Computed values

SrPd$_3$Ge$_2$ in P6/mmm, No. 191; r²SCAN; volume of the unit cell (6 atoms): 113.0 Å³
Pb$_4$CdS$_3$Se$_2$ in I4mm, No. 107; LDA; volume of the conventional unit cell (Z = 2): 491.6 Å³
Mo$_2$Nb$_4$C$_3$N$_3$ in P3m1, No. 156; GGA-PBE; cell volume V (Z = 1): 127.4 Å³
Pb$_7$Bi$_2$ in P-31m, No. 162; GGA-PBEsol; cell volume: 272.0 Å³; number of atoms in the cell: 9
ZrGe$_5$O$_3$ in P31m, No. 157; r²SCAN; unit cell volume: 139.0 Å³; number of atoms in the cell: 9
TaTiSi in P-62m; mBEEF; conventional cell volume (9 atoms): 138.2 Å³
C$_7$H$_3$F$_2$N in P2$_1$/m, No. 11; HSE06+D3(BJ); unit cell volume: 304.5 Å³; number of formula units Z: 2; volume per atom: 11.71 Å³
ordered Sc$_{0.25}$Al$_{0.75}$N in P-43m, No. 215; GGA-PBEsol; unit cell volume: 91.10 Å³; number of atoms in the cell: 8
Cu$_4$(SO$_4$)Se in P4/n, No. 85; r2SCAN+rVV10; volume of the unit cell (20 atoms): 303.2 Å³
CaCo$_2$O$_4$ in P2$_1$/m, No. 11; r2SCAN+rVV10; unit-cell volume (Z = 2): 147.7 Å³; volume per atom: 10.55 Å³
sodium nickel oxide (NaNiO$_2$) in P2/c, No. 13; SevenNet-0 (machine-learned potential); volume of the unit cell (Z = 2): 82.75 Å³
ReRu$_6$Ga$_5$ in Cmmm, No. 65; r²SCAN; volume of the unit cell: 327.1 Å³; number of formula units Z: 2
Li$_3$Y$_3$PbBi$_2$ in P-6m2, No. 187; r²SCAN; unit cell volume: 216.9 Å³; number of atoms in the cell: 9
R8 Si in R-3; MACE-MPA-0 (machine-learned potential) (remark: doubtful: this method may have relaxed the cell to another structure than the given one); unit cell volume (hexagonal axes, 24 atoms): 441.8 Å³
nickel (Ni); r²SCAN; unit-cell volume: 42.05 Å³; number of atoms in the cell: 4
Mn$_2$Ir$_4$HgGe in R-3m, No. 166; SevenNet-l3i5 (machine-learned potential); volume of the unit cell (hexagonal axes, Z = 3): 355.1 Å³; volume per atom: 14.80 Å³
titanium monosulfide (TiS) in P4/nmm, No. 129; r²SCAN; cell volume (4 atoms): 64.90 Å³; volume per atom: 16.23 Å³
ScMn$_4$Al$_8$ in I4/mmm, No. 139; GGA-PBEsol; unit cell volume (26 atoms): 363.4 Å³
Ir$_2$Si in Fm-3m, No. 225; MS-B86bl; unit-cell volume: 175.5 Å³; number of formula units Z: 4
Sn$_2$SiGe$_3$ in Cm, No. 8; GGA-PBEsol; volume of the conventional unit cell: 624.1 Å³; number of formula units Z: 4
ordered Mg$_{0.5}$Hg$_{0.25}$Zn$_{0.25}$S in I-42m, No. 121; PET-OMat-S (machine-learned potential); volume of the unit cell (16 atoms): 371.1 Å³
CoMoS$_2$Se$_2$ in Cm, No. 8; LDA; volume of the unit cell (Z = 2): 206.7 Å³
cerium monoxide (CeO) in R3m, No. 160; MACE-MPA-0 (machine-learned potential) (remark: not the ground state); volume of the conventional unit cell (hexagonal axes, Z = 3): 119.8 Å³
Ag$_2$CuAlS$_4$ in I-4, No. 82; r²SCAN; unit cell volume (16 atoms): 327.9 Å³